Task: estimate the LDA result for Mg3InN3 (P4/mmm).
Answer: lowest zone-centre optic mode frequency (negative when imaginary) 98.51 1/cm

Task: estimate the r2SCAN result for Bi₆O₈S (#148).
Answer: bismuth electric field gradient (Vzz) -60.8 ×10²¹ V/m², Bi-site field-gradient asymmetry parameter 0.31, magnitude of CQ(Bi) 620 MHz, max. NQR freq. (Bi) 103 MHz, sulfur electric field gradient (Vzz) -1.53 ×10²¹ V/m² and S-site field-gradient asymmetry parameter 0.00

Q: What does r2SCAN+D3(BJ)-ATM give for V₇Ge (#200)?
A: The DOS near EF (about ±0.4 eV) is 0.959 states/eV per atom.

Q: What does r2SCAN give for Pd₅Pt₅In₂ (#12)?
A: The free-carrier plasma energy without interband screening is 4.44 eV, the unscreened plasma energy (minimum over polarisation directions) is 3.81 eV, the first (lowest) plasmon energy is 22.66 eV, the −ε1/ε2 at 633 nm is 0.56, the solar absorptance at zero transmittance is 31 % and the luminous transmittance of a 10 nm thick film is 23 %.

Q: What does r2SCAN give for GdY₂PdPt₂In₃ (#38)?
A: The n(In 5p) per atom summed over filled states is 2.2 and the mean energy of the filled indium 5p states measured from the Fermi level is -2.52 eV.

Q: What does r2SCAN give for Ag₂CdSiSeS₃ (#8) (remark: signs depend on the cell's orientation)?
A: The electro-optic coefficient r53 is -0.37 pm/V, the electro-optic coefficient r62 is -0.26 pm/V, the electro-optic coefficient r21 is 0.23 pm/V and the electro-optic coefficient r33 is 0.02 pm/V.

Task: estimate the r2SCAN result for ScPd₇Te₂ (#139).
Answer: E_f -0.5 eV/atom

Q: What does HSE06 give for N_O-C_O in monoclinic hafnia (remark: C_O–N_O(+7) may not be converged; a level of C_O–N_O may be missing)?
A: The metastable ε(6+/7+) − Ev is 0.96 eV and the metastable Ec − ε(6+/7+) is 4.72 eV.

Task: estimate the r2SCAN result for C15 CaPd₂ (#227).
Answer: phonon contribution to the Helmholtz free energy (T = 50 K) 25 meV atom⁻¹, phonon contribution to the Helmholtz free energy (T = 100 K) 20 meV atom⁻¹, phonon contribution to the Helmholtz free energy (T = 200 K) -3 meV atom⁻¹, phonon contribution to the Helmholtz free energy (T = 298 K) -37 meV atom⁻¹, phonon contribution to the Helmholtz free energy (T = 600 K) -184 meV atom⁻¹ and phonon contribution to the Helmholtz free energy (T = 1000 K) -440 meV atom⁻¹

Q: What does r2SCAN give for the (001) facet of MgRhCuAu (#47) (MgRh-terminated, with CuAu beneath)?
A: The electron work function is 4.5 eV.

Task: estimate the HSE06 result for zinc tin phosphide (#33).
Answer: E_f -0.3 eV/atom
Experiment gives ZnSnP2 (I-42d) a formation enthalpy of -86.6 kJ/mol, or -0.224 eV/atom.

Q: What does r2SCAN give for Ti₄GaGe₇ (#119)?
A: The real part of the dielectric constant at a wavelength of 633 nm is 11 and the imaginary permittivity ε″ at 633 nm is 28.

Task: estimate the HSE06 result for PtSeS (#12).
Answer: high-frequency dielectric constant ε∞ 11.8, real part of the refractive index 3.44, birefringence 1.196, reflectance in the transparent region below the gap 0.302 and electronic dipole polarizability 12.0 Å³ per formula unit

Task: estimate the r2SCAN+rVV10 result for C₁₂H₁₈N₄O (#2).
Answer: average atomic basin volume of carbon from Bader analysis 9.4 Å^3, average atomic basin volume of hydrogen from Bader analysis 6.2 Å^3, average atomic basin volume of oxygen from Bader analysis 15.8 Å^3 and average atomic basin volume of nitrogen from Bader analysis 11.6 Å^3

Q: What does r2SCAN give for HoNi4Zn (F-43m) (remark: 4f levels left out)?
A: The computed band-gap energy is 0.0 eV.

Task: estimate the r2SCAN+D3(BJ)-ATM result for Ag substituting for Mg (site 4 of 7) in Mg14YSn (Amm2) (1 in 42).
Answer: DOS near EF (about ±0.4 eV) 0.426 states/eV per atom

Task: estimate the r2SCAN+rVV10 result for a film of Ta₂N(0001) (P-31m) on TlBiTe₂(0001) (R-3m).
Answer: shortest film–substrate distance 2.77 Å and potential step due to the interface dipole 1.30 eV

Q: What does r2SCAN give for Cu₃FeS₄ (#215)?
A: The S-site field-gradient asymmetry parameter is 0.00, the magnitude of CQ(S) is 3.05 MHz and the max. NQR freq. (S) is 1.53 MHz.

Task: estimate the r2SCAN result for Be₂TeO (#65).
Answer: E_f -1.3 eV/atom

Task: estimate the r2SCAN+DMFT at 600 K with a fixed double counting, paramagnetic result for LuNiC₂ (#8) (double counting: fixed, bands: r2scan, kelvin: 600).
Answer: Eg (DMFT, paramagnetic) 0.0 eV and mass renormalisation factor within DMFT 1.08

Q: What does r2SCAN give for the (110) facet of cubic Laves phase lanthanum dialuminide (terminated by a half-occupied layer of Al, with LaAl beneath)?
A: The surface energy per unit area is 1.2 J/m2.

Task: estimate the r2SCAN with spin–orbit coupling result for KLaIn₂Br₆ (#146).
Answer: SOC-induced valence-band spin splitting 21 meV, spin-splitting parameter α of the valence band 0.09 eV Å and spin-orbit-induced spin splitting in the conduction band 22 meV

Q: What does HSE06 give for a neutral O interstitial in Ba5Au2O8 (I4/mmm) (30-atom cell) (remark: doubtful)?
A: The computed widest DOS gap near the Fermi level EF is 1.317 eV and the total spin magnetic moment of the cell is 2 Bohr magnetons.

Task: estimate the r2SCAN result for BaMgAgZn2 (Imm2).
Answer: magnitude of CQ(Mg) 1.30 MHz, max. NQR freq. (Mg) 0.352 MHz, silver electric field gradient (Vzz) -6.27 ×10²¹ V/m² and Ag-site field-gradient asymmetry parameter 0.77